Computed values

compound & space group & theory & remark & result \\
\hline
HfTeCl$_2$ & Immm, no. 71 & DFT (PBE) & - & ρ$_{calc}$ 4.70 g/cm^3; E$_{compound}$ − E$_{competing}$ phases 238 meV/atom; cohesive energy (E$_{coh}$) 4.16 eV atom⁻¹; density of states at the Fermi energy 0.47 per eV per atom \\
Na$_3$Fe$_2$N$_4$ & P$\bar{1}$, no. 2 & DFT (r2SCAN) & - & ρ$_{calc}$ 3.38 g/cm^3; E$_{compound}$ − E$_{competing}$ phases 99 meV/atom; cohesive energy (E$_{coh}$) 3.62 eV atom⁻¹ \\
NbMoN2 & P63/mmc & DFT (r2SCAN) & - & mean atomic volume 10.4 A^3/atom \\
YZn$_5$ & P6/mmm, no. 191 & r²SCAN, for the best-conducting or the mean polarisation & above a zero of ε1 at 1.13 eV that is too damped to count & energy of the lowest-lying plasmon mode for the most conducting or the mean polarization 11.63 eV \\